PBEsol predicts that HgCdZn2Se4 [#121] has a formation energy of -0.52 eV/atom.
r2SCAN predicts that Nb4InB2S [P-6m2] has a Vzz at the In nucleus of -22.1 ×10²¹ V/m², an In quadrupolar asymmetry parameter ηQ of 0.00, an In quadrupolar coupling constant CQ (absolute value) of 412 MHz, a frequency of the uppermost In NQR line of 68.6 MHz, a Vzz at the B nucleus of 0.11 ×10²¹ V/m² and a B quadrupolar asymmetry parameter ηQ of 0.00.